{"formula": "orthorhombic nickel orthovanadate", "sg": "Cmce, No. 64", "xc": "r2SCAN+U", "heat capacity per unit mass at 300 K [J/g·K]": 0.596}
{"formula": "BaY2O4", "sg": "Pnma", "xc": "r²SCAN", "heat capacity per unit mass at 300 K [J/g·K]": 0.397}
{"formula": "orthorhombic Cu2SiS3", "sg": "Cmc2_1, No. 36", "xc": "r²SCAN", "heat capacity per unit mass at 300 K [J/g·K]": 0.528}
{"formula": "luzonite-type In3GaAs4", "sg": "P-43m, No. 215", "xc": "r2SCAN+rVV10", "heat capacity per unit mass at 300 K [J/g·K]": 0.266}